First-principles data

AM05 gives trigonal LaInGa (P3m1, No. 156) a cell volume V (3 atoms) of 77.19 Å³ and a volume per atom of 25.73 Å³.
r2SCAN+rVV10 gives rhombohedral CsBaAu₃Sb₂ (R3̄m, No. 166) a volume of the unit cell (hexagonal axes, 21 atoms) of 691.5 Å³.
HSEsol predicts that trigonal RbNaCdF₆ (P312, No. 149) has a unit-cell volume of 168.5 Å³ and a number of formula units Z of 1.
MACE-MPA-0 (machine-learned potential) gives monoclinic Li₂MnSnS₄ (Pc, No. 7) a volume of the unit cell (16 atoms) of 359.6 Å³ and a volume per atom of 22.48 Å³.
GGA-PBEsol gives rhombohedral SnSi₃C₄ (R3m, No. 160) a unit cell volume (hexagonal axes) of 300.9 Å³, a number of formula units Z of 3 and a volume per atom of 12.54 Å³.
PBE+D3 predicts that Mn₅Si₃O₁₂ garnet (remark: D3 may have made this false) has a unit-cell volume (160 atoms) of 1656 Å³ and a volume per atom of 10.35 Å³.
r²SCAN predicts that Ni2Pd2Au (I4/mmm) has a cell volume (Z = 2) of 137.7 Å³ and a volume per atom of 13.77 Å³.
r2SCAN+D3(BJ) predicts that tetragonal LaRh₂Si₂N (I4/mmm, No. 139) has a volume of the conventional unit cell (Z = 2) of 187.9 Å³ and a volume per atom of 15.66 Å³.
PET-OMat-S (machine-learned potential) gives cubic CrPdNi₄ (F4̄3m, No. 216) (remark: not the ground state) a unit cell volume of 287.7 Å³, a number of atoms in the cell of 24 and a volume per atom of 11.99 Å³.
r²SCAN predicts that P3Se2S2 (C2/m) has a cell volume of 317.1 Å³, a number of formula units Z of 2 and a volume per atom of 22.65 Å³.
r²SCAN gives tetragonal MgRh₄Zn₈ (I4/mmm, No. 139) a cell volume (26 atoms) of 395.2 Å³.
GGA-PBE predicts that monoclinic Fe₃CoNi₂ (C2/m, No. 12) has a conventional cell volume (Z = 2) of 135.7 Å³.
PET-OMat-S (machine-learned potential) gives hexagonal Ta₃Hf₃GeSi₂ (P6̄2m, No. 189) a volume of the conventional unit cell of 160.8 Å³ and a number of formula units Z of 1.
GGA-PBE predicts that trigonal CuCoNiAl₃ (P3m1, No. 156) has a unit cell volume of 73.94 Å³ and a number of atoms in the cell of 6.
r2SCANh gives tetragonal CuZn₂AlSe₄ (I4̄2m, No. 121) a cell volume V of 354.4 Å³ and a number of atoms in the cell of 16.
GGA-PBEsol gives orthorhombic TiMoGe₄ (F222, No. 22) a unit cell volume (Z = 4) of 364.4 Å³.